Simulation summary

At the r2SCAN+rVV10 level, LaFeP (P4/nmm) shows a ΔE_hull of 318 meV per atom, a crystal binding energy relative to isolated atoms of 5.13 eV/atom, a DOS(EF) of 0.23 per eV per atom, a γ_band of 1.65 mJ/(mol K²) and a ρ of 6.12 g cm⁻³.
According to r2SCAN meta-GGA, MgZrPd2Bi2 (I-42d) has a phonon entropy at 50 K of 30.0 J/(mol K), a phonon entropy at 100 K of 88.8 J/(mol K), a phonon entropy at 200 K of 175.8 J/(mol K), a phonon entropy at 298 K of 232.2 J/(mol K), a phonon entropy at 600 K of 334.8 J/(mol K) and a phonon entropy at 1000 K of 410.4 J/(mol K).
According to r2SCAN meta-GGA, LaCdSnH (P4/nmm) has a ΔE_hull of 0.0 meV per atom, a crystal binding energy relative to isolated atoms of 3.30 eV/atom, a DOS(EF) of 0.07 per eV per atom, a γ_band of 0.64 mJ/(mol K²), a ρ of 7.27 g cm⁻³ and a formation energy per atom including spin-orbit coupling of -0.652 eV/atom.
At the r2SCAN meta-GGA level, LaPtCu (P-6m2) shows a ΔE_hull of 49 meV per atom, a crystal binding energy relative to isolated atoms of 5.30 eV/atom, a DOS(EF) of 0.57 per eV per atom, a γ_band of 4.02 mJ/(mol K²), a ρ of 10.18 g cm⁻³ and a formation energy per atom including spin-orbit coupling of -0.776 eV/atom.
According to r2SCAN meta-GGA, SrNb4O8 (Cm) has a ΔE_hull of 23 meV per atom, a crystal binding energy relative to isolated atoms of 6.72 eV/atom, a DOS(EF) of 0.17 per eV per atom, a γ_band of 5.1 mJ/(mol K²) and a ρ of 5.93 g cm⁻³.
At the PBEsol+DMFT level, TiW2Al6 (C222) (at a pressure of 6 GPa) shows an electronic specific heat coefficient Cel/T of 19.233 mJ/(mol K²).
According to r2SCAN meta-GGA, NiCu3 (Cmmm) has a constant-pressure heat capacity at 300 K of 96.8 J/(mol K), a mass-specific heat capacity at 300 K of 0.389 kJ/(kg K) and an electronic part of the specific heat of 1.6 J/(mol K).
At the r2SCAN meta-GGA level, Ta2VMn (P4/mmm) shows a ΔE_hull of 106 meV per atom, a crystal binding energy relative to isolated atoms of 5.99 eV/atom, a DOS(EF) of 0.99 per eV per atom, a γ_band of 9.32 mJ/(mol K²), a ρ of 13.02 g cm⁻³ and a formation energy per atom including spin-orbit coupling of -0.048 eV/atom.